First-principles data

Formula; Space group; Theory; n-type Fermi surface complexity factor Nv*K*
CuSbTe₂; P6₃mc; derived from a calculation of effective masses (r²SCAN on HSE06's structure, without spin-orbit coupling); 6.8